Calculated properties

| Crystal | Space group | Functional | Result |
|---|---|---|---|
| Na-Sr-Sn compound Na10SrSn12 | I-43m, cubic | r2SCAN meta-GGA | energy separation between the two highest valence bands 0.00 eV |
| Pd14PtZn | P4/mmm | r2SCAN meta-GGA | N_4d(EF) of Pd in states/(eV·Pd atom) 1.18; N_5d(EF) of Pt in states/(eV·Pt atom) 1.32; N_3d(EF) of Zn in states/(eV·Zn atom) 0.010 |
| RbTlAs2O6 | C2/c | r2SCAN meta-GGA | hull distance 25 meV atom⁻¹; E_coh 4.00 eV atom⁻¹; crystallographic density Dx 4.99 g cm⁻³; formation energy E_f calculated with spin–orbit coupling (SOC) -1.414 eV atom⁻¹ |
| orthorhombic potassium cadmium fluoride | - | r2SCAN + spin-orbit coupling | SOC-induced valence-band spin splitting 0.00 meV; coefficient α of the SOC-induced valence-band spin splitting 0.00 eV Å; conduction-band spin splitting 0.00 meV; SOC-induced spin-splitting parameter α (conduction band) 0.00 eV Å |